Calculated properties

compound  symmetry  method  result
Cu2Ga2Te3S  C2  r2SCAN+rVV10 shifted to the HSE06 gap  refractive index at long wavelengths 3.07; electronic permittivity 9.44; refractive index at 589 nm 3.68; birefringence at long wavelengths 0.044; birefringence at 589 nm 0.175; onset of direct absorption at 1 per μm 1.59 eV
lead palladium bromide PbPdBr6  C2/c  r2SCAN+rVV10 shifted to the HSE06 gap  refractive index at long wavelengths 2.75; electronic permittivity 7.58; refractive index at 589 nm 3.96; birefringence at long wavelengths 0.142; birefringence at 589 nm 0.591; onset of direct absorption at 1 per μm 1.75 eV
rubidium thallium calcium chloride RbTlCaCl4  I4mm  r2SCAN shifted to the HSE06 gap+SOC  refractive index at long wavelengths 1.73; electronic permittivity 2.98; refractive index at 589 nm 1.76; birefringence at long wavelengths 0.037; birefringence at 589 nm 0.040; Abbe number 29
BaZn2(AsO4)2  P2_1/c  r2SCAN shifted to the HSE06 gap  refractive index at long wavelengths 1.67; electronic permittivity 2.79; refractive index at 589 nm 1.69; birefringence at long wavelengths 0.010; birefringence at 589 nm 0.010; Abbe number 50
cesium thallium manganese bromide Cs4TlMn3Br12  Im-3m  r2SCAN+U+rVV10 shifted to the HSE06 gap  refractive index at long wavelengths 2.27; electronic permittivity 5.17; refractive index at 589 nm 1.57; onset of direct absorption at 1 per μm 1.01 eV; calculated onset above band gap 0.48 eV; onset of direct absorption at 10 per μm 1.35 eV
C26H36Br2N4O6  P-1  r2SCAN+rVV10 shifted to the HSE06 gap  refractive index at long wavelengths 1.71; electronic permittivity 2.94; refractive index at 589 nm 1.75; birefringence at long wavelengths 0.329; birefringence at 589 nm 0.377; Abbe number 26
SrCo(PO4)2  R-3  r2SCAN+U shifted to the HSE06 gap  refractive index at long wavelengths 2.15; electronic permittivity 4.63; refractive index at 589 nm 2.42; birefringence at long wavelengths 0.014; birefringence at 589 nm 0.010; onset of direct absorption at 1 per μm 2.53 eV
thallium sulfide Tl2S  P31m  r2SCAN+rVV10 shifted to the HSE06 gap  refractive index at long wavelengths 3.43; electronic permittivity 11.8; refractive index at 589 nm 4.46; birefringence at long wavelengths 0.132; birefringence at 589 nm 0.834; onset of direct absorption at 1 per μm 1.60 eV
silver tantalum fluoride AgTaF6  R-3  r2SCAN shifted to the HSE06 gap  refractive index at long wavelengths 1.54; electronic permittivity 2.36; refractive index at 589 nm 1.55; birefringence at long wavelengths 0.019; birefringence at 589 nm 0.021; Abbe number 49
ThOSe  P4/nmm  r2SCAN shifted to the HSE06 gap  refractive index at long wavelengths 2.68; electronic permittivity 7.21; refractive index at 589 nm 2.88; birefringence at long wavelengths 0.110; birefringence at 589 nm 0.180; onset of direct absorption at 1 per μm 2.70 eV
K2Sb(SO4)F3  P2_12_12_1  r2SCAN shifted to the HSE06 gap  refractive index at long wavelengths 1.59; electronic permittivity 2.52; refractive index at 589 nm 1.61; birefringence at long wavelengths 0.040; birefringence at 589 nm 0.045; Abbe number 47
RbOsCl2F6  Pmmn  r2SCAN+rVV10 shifted to the HSE06 gap  refractive index at long wavelengths 1.58; electronic permittivity 2.48; refractive index at 589 nm 1.60; birefringence at long wavelengths 0.126; birefringence at 589 nm 0.135; Abbe number 40
copper aluminum tin sulfide CuAlSnS4  Imma  r2SCAN shifted to the HSE06 gap  refractive index at long wavelengths 2.74; electronic permittivity 7.50; refractive index at 589 nm 3.02; birefringence at long wavelengths 0.095; birefringence at 589 nm 0.091; onset of direct absorption at 1 per μm 1.56 eV
Na4OIBr  I4mm  r2SCAN shifted to the HSE06 gap  refractive index at long wavelengths 1.73; electronic permittivity 2.99; refractive index at 589 nm 1.77; birefringence at long wavelengths 0.000; birefringence at 589 nm 0.000; Abbe number 24
CuAuSeS3  P2_1/m  r2SCAN shifted to the HSE06 gap  refractive index at long wavelengths 3.38; electronic permittivity 11.4; refractive index at 589 nm 4.08; birefringence at long wavelengths 0.678; birefringence at 589 nm 0.666; onset of direct absorption at 1 per μm 1.65 eV
thallium neptunium tin chloride TlNpSnCl6  P-31c  r2SCAN+rVV10 shifted to the HSE06 gap  refractive index at long wavelengths 1.83; electronic permittivity 3.35; refractive index at 589 nm 1.87; birefringence at long wavelengths 0.071; birefringence at 589 nm 0.080; Abbe number 29
La3AlTiSe7  P63  r2SCAN+rVV10 shifted to the HSE06 gap  refractive index at long wavelengths 2.85; electronic permittivity 8.13; refractive index at 589 nm 2.65; birefringence at long wavelengths 0.566; birefringence at 589 nm 0.754; onset of direct absorption at 1 per μm 1.34 eV
sodium lithium strontium bromide Na2LiSrBr5  Cmc2_1  r2SCAN+rVV10 shifted to the HSE06 gap  refractive index at long wavelengths 1.71; electronic permittivity 2.93; refractive index at 589 nm 1.74; birefringence at long wavelengths 0.006; birefringence at 589 nm 0.006; Abbe number 35
V4OF11  P1  r2SCAN+U shifted to the HSE06 gap  refractive index at long wavelengths 1.73; electronic permittivity 2.99; refractive index at 589 nm 1.81; birefringence at long wavelengths 0.270; birefringence at 589 nm 0.352; Abbe number 9.0
V4O3F9  P1  r2SCAN+U shifted to the HSE06 gap  refractive index at long wavelengths 1.93; electronic permittivity 3.71; refractive index at 589 nm 2.08; birefringence at long wavelengths 0.237; birefringence at 589 nm 0.317; onset of direct absorption at 1 per μm 2.63 eV
strontium zinc zirconium nitride SrZnZr2N4  Cmcm  r2SCAN shifted to the HSE06 gap  refractive index at long wavelengths 2.76; electronic permittivity 7.62; refractive index at 589 nm 3.10; birefringence at long wavelengths 0.138; birefringence at 589 nm 0.430; onset of direct absorption at 1 per μm 1.88 eV
thallium mercury plutonium sulfide Tl2HgPuS4  P2/m  r2SCAN+rVV10 shifted to the HSE06 gap  refractive index at long wavelengths 3.24; electronic permittivity 10.5; refractive index at 589 nm 3.38; birefringence at long wavelengths 0.259; birefringence at 589 nm 0.492; onset of direct absorption at 1 per μm 0.92 eV
C14H8Cl2O2  P2/c  r2SCAN+rVV10 shifted to the HSE06 gap  refractive index at long wavelengths 1.86; electronic permittivity 3.44; refractive index at 589 nm 1.92; birefringence at long wavelengths 0.431; birefringence at 589 nm 0.500; Abbe number 17
yttrium iron tungsten oxide YFeW2O8  P-1  r2SCAN+U shifted to the HSE06 gap  refractive index at long wavelengths 2.31; electronic permittivity 5.33; refractive index at 589 nm 2.45; birefringence at long wavelengths 0.198; birefringence at 589 nm 0.213; onset of direct absorption at 1 per μm 1.37 eV